Compound  Space group  Theory  States at the Fermi level [per eV per atom]
CaScRh2  #123  r2SCAN  0.34
Pd2IrTe6  #12  r2SCAN+rVV10  0.40
Cs3UNp2S6  #12  r2SCAN+rVV10  0.13
La4GeSb2Te  #10  r2SCAN+rVV10  0.14
Ag3ScSb3Se8  #166  r2SCAN  0.25
V5CoRu6  #65  r2SCAN  0.75
DyCuCd  #189  r2SCAN  0.59
LaYCu  #107  r2SCAN  1.04
Y3VCo8  #160  r2SCAN  0.91
Mo3Rh2Pt2  P-1  r2SCAN  0.78
Ba3PdAu3  Imm2  r2SCAN  0.50
CaRh3O4  #223  r2SCAN  0.52
SrCu4BiP2  #123  r2SCAN  0.30
LaY2Zn4Si4  Immm  r2SCAN  0.27
La3Ga2Si4  C2/m  r2SCAN  0.46
Mg2Ge  P-62m  r2SCAN  0.15